r2SCAN+U predicts that Fr2LiMnO4 [Cmc21] has a hull distance of 0.0 meV per atom, a calculated density of 6.07 g cm⁻³ and a spin-orbit-corrected formation energy per atom of -1.840 eV per atom. DFT (r2SCAN) gives LaFeRuGe2 [I-4m2] a mean atomic volume of 18.4 Å3/atom. r2SCAN + spin-orbit coupling gives In5P3S3 [Pmm2] a spin-orbit-induced spin splitting in the valence band of 0.00 meV and a spin splitting of the conduction band of 0.00 meV. DFT (r2SCAN) predicts that InNi5Ce [P63/mmc] has a Ce 5d PDOS per atom integrated over occupied states of 2.8, an E_F-referenced center of mass of the occupied Ce 5d partial DOS of -2.95 eV, a Ce 4f PDOS per atom integrated over occupied states of 1.1, an E_F-referenced center of mass of the occupied Ce 4f partial DOS of -0.89 eV, a Ni 3d PDOS per atom integrated over occupied states of 8.8 and an E_F-referenced center of mass of the occupied Ni 3d partial DOS of -1.93 eV. r2SCAN+rVV10 gives Si25C53H22 glass (at.%, density 2.412 g/cm³) (remark: a learned potential made the glass) a Young's modulus (Y) of 204.737 GPa, an average bond length of 1.797 Å, a ΔE_f of 0.242 eV per atom and a scalar pressure of 0.661 GPa. PET-MAD-S 1.6 (machine-learned potential) gives Be6S5O [P31m] ((0001) biaxial strain, ε = +0.8%) a mean atomic volume of 13.1 Å3/atom. DFT (r2SCAN) predicts that Pt7SrBa2B2 [R-3m] has a Ba 5p PDOS per atom integrated over occupied states of 5.9, an E_F-referenced center of mass of the occupied Ba 5p partial DOS of -13.58 eV, a Pt 5d PDOS per atom integrated over occupied states of 9.1, an E_F-referenced center of mass of the occupied Pt 5d partial DOS of -3.51 eV, a B 2p PDOS per atom integrated over occupied states of 2.6 and an E_F-referenced center of mass of the occupied B 2p partial DOS of -5.25 eV. r2SCAN+rVV10 shifted to the HSE06 gap gives CeAg2K3Cl9 [P-3m1] a theoretical onset–gap separation (E_onset − E_gap) of 0.33 eV, a direct absorption onset at α = 10 μm⁻¹ of 1.54 eV, an α_direct at λ = 589 nm of 13 per μm and an ideal solar conversion efficiency of a 0.5 micron thick PV cell without phonon-assisted absorption of 23.9 %. r2SCAN+rVV10 gives NaCl-type LiI(100) on cubic ScNiSb(100) a W_sep of 1.10 J/m^2, a minimum interfacial distance of 2.68 Å and a potential step due to the interface dipole of -0.961 eV. r2SCAN+rVV10 gives Ce2CaCs2Se6 [C2/m] an effective hole mass parallel to b of 1.6 m_e, an effective mass of holes at 3° to the bc-plane normal of 2.4 m_e and an effective hole mass along a direction tilted 3° from the c axis of 5.4 m_e. DFT (r2SCAN) predicts that VTe4O12 [P1] has a hull distance of 120 meV per atom, an atomization energy per atom of 4.01 eV per atom, a calculated density of 5.43 g cm⁻³ and a spin-orbit-corrected formation energy per atom of -1.181 eV per atom. r2SCAN+U+rVV10 predicts that MoFr3Cl6 [P-31c] has a mean atomic volume of 41.1 Å3/atom. r2SCAN+U predicts that Ca3MgMnO6 [R-3c] (at 300 K) has an intragranular κ_lat along the a axis (grain size 100 nm) of 4.6 W/mK, a lattice contribution to the thermal conductivity along b within one grain of size 100 nm of 4.6 W/mK and a κ_L along c in a single 100 nm grain of 7.3 W/mK. DFT-PBEsol gives ScTiN [P-6m2] a ρλ figure of merit for basal-plane transport of 28.16 10⁻¹⁶ Ω m², a ρλ product along [001] of 33.76 10⁻¹⁶ Ω m², a ν (Hill average) of 0.238, a longitudinal wave velocity of the polycrystalline aggregate of 7.496 km/s, a polycrystalline transverse sound velocity of 4.396 km/s and a θ_D from elastic constants of 608.6 K. DFT (r2SCAN) gives Al4PdSr [Pmma] a Pd 4d PDOS per atom integrated over occupied states of 9.3, an E_F-referenced center of mass of the occupied Pd 4d partial DOS of -5.01 eV, an Al 3p PDOS per atom integrated over occupied states of 2.3 and an E_F-referenced center of mass of the occupied Al 3p partial DOS of -3.55 eV. hybrid DFT (HSE06) predicts that Ni(AsF6)2 [P-1] has a theoretical electronic band gap of 6.29 eV. DFT (r2SCAN) gives TaMoCN [Pmm2] a DOS near E_F (about ±0.2 eV) of 0.091 states/eV per atom and a direction-averaged ω_p of 1.993 eV. r2SCAN+rVV10 gives C6H5Cl3Se [P-1] a C44 of 8.7 GPa, a C55 of 3.9 GPa, a C66 of 8.3 GPa, a C14 of 0.1 GPa, a C15 of -0.7 GPa and a C16 of 0.5 GPa. PBEsol+DMFT predicts that C12H12Br2Cl2CuN2 [P-1] ((001) biaxial strain, ε = -1.5%) has a largest screened d-shell local moment in the paramagnetic phase of 0.211 μB and a largest instantaneous d-shell magnetic moment of 0.494 μB. r2SCAN+rVV10 gives YPSe2S2 [P-1] a C44 of 6.7 GPa, a C55 of 13.3 GPa, a C66 of 16.3 GPa, a C14 of 3.2 GPa, a C15 of -3.6 GPa and a C16 of -7.5 GPa. r2SCAN+rVV10 shifted to the HSE06 gap gives In2BaTe2S2 [Cccm] a refractive index n (λ → ∞) of 2.48, an ε_∞ of 6.17, a real refractive index (589 nm) of 2.71, a birefringence Δn at long wavelengths of 0.355, a Δn at 589 nm of 0.475 and a direct absorption onset at α = 1 μm⁻¹ of 2.80 eV. DFT (r2SCAN) gives Ta4MnP [P4/mcc] (remark: doubtful: it includes the strain energy of another functional's geometry) an enthalpy of formation of -0.30 eV per atom. the study of doping limits (r2SCAN, against HSE06's band edges) gives InAl2N3 [Cmc21] an n-type doping limit below the CBM of -0.60 eV and a p-type pinning energy relative to the VBM of 0.35 eV. DFT (r2SCAN) predicts that spinel GeFe2O4 has a net magnetic moment μ of 1.14 μ_B/atom.